DFT results

| Formula | Symmetry | System | Theory | Remark | Result |
|---|---|---|---|---|---|
| Hg1 Mg1 Te2 | I-42d | Hg_Mg center, growth conditions most conducive to defect formation | r2SCAN+rVV10 with HSE06 band edges | - | midgap formation energy -0.01 eV |
| Ca1 Ni5 Sb3 | Cmcm | - | DFT (r2SCAN) | - | ρλ along the worst axis 28.6 ×10⁻¹⁶ Ω m² |
| LuCuO3 | Pbcm | +1.5% shear strain between [010] and [001] | hybrid DFT (HSE06) | - | computed lowest direct bandgap 2.614 eV; median energy of optical excitations 4.868 eV |
| C6H3Cl2OTl | P2_1/c | F_O center | r2SCAN+rVV10 with HSE06 band edges | - | trap level Et − Ev (1+/1−) 1.80 eV; trap depth Ec − Et (1+/1−) 1.98 eV |
| C4 Ge11 Si1 | Pm | neutral V_Ge center (site 7 of 11), 48-atom cell, μi = μi(pure element) | DFT (r2SCAN) | doubtful | defect formation enthalpy ΔHf 0.35 eV |
| Nd1 Pd1 Sc1 Te3 | P2_1/m | - | r2SCAN+rVV10 | - | formation enthalpy -1.38 eV/atom |
| Cu2 Sb1 Te4 Y1 | P2/m | - | DFT (r2SCAN) | - | average of the 6 shortest interatomic distances from the Sb site 3.064 Å |
| Cd2 Fe1 I6 | C2/m | - | hybrid DFT (HSE06) | - | computed band gap 2.93 eV |
| amorphous Al31.8Si7.7Ba3.4O37.6N19.4 | - | - | r2SCAN+rVV10 | a learned potential made the glass; this method failed its lab check; its conductivities tend to be low | Allen–Feldman κ at 600 K 1.39 W/(m K) |
| CrNiIr6 | P4/mmm | - | DFT (r2SCAN) | - | saturation magnetic polarisation Js 0.086 T; P(EF) -28 % |
| Al2 Cu3 Pt2 | R3m | - | DFT (r2SCAN) | - | near-Fermi-level density of states (DOS, window half-width ≈ 0.2 eV) 0.400 states/eV per atom |
| Cu1 Pd5 Pt2 | Immm | - | DFT (r2SCAN) | metallic, and in good metals electrons carry most of the heat | B/G ratio 3.37; longitudinal wave velocity 4.53 km/s; transverse sound velocity 2.09 km/s; vm 2.35 km/s; Debye temperature θD 287 K; amorphous limit of the lattice thermal conductivity 0.81 W/(m K) |